Calculated properties

PbF2 [Fm-3m]; PET-MAD-S 1.6 (machine-learned potential); cell volume (Z = 4): 208.4 Å³
trigonal BaMg$_{2}$Sb$_{2}$ [P-3m1]; GGA-PBEsol; cell volume: 158.4 Å³; number of formula units Z: 1
orthorhombic YRhSe$_{2}$S [Pnma]; HSE06+D3; cell volume (20 atoms): 375.4 Å³
Th3P4-type Th$_{3}$As$_{4}$; r2SCAN+rVV10; cell volume: 698.3 Å³; number of formula units Z: 4
NaLiNb2O6 [R3]; MACE-MPA-0 (machine-learned potential); cell volume (hexagonal axes): 378.0 Å³; number of formula units Z: 3
monoclinic PtSnWS$_{6}$ [C2]; r2SCAN+rVV10; cell volume: 382.9 Å³; number of atoms in the cell: 18
orthorhombic SrSn$_{2}$Se$_{3}$ [Immm]; PET-OMAD-S (machine-learned potential); cell volume: 333.2 Å³; number of atoms in the cell: 12
Y3NiZn3Si2 [P-62m]; r²SCAN; cell volume (Z = 1): 166.4 Å³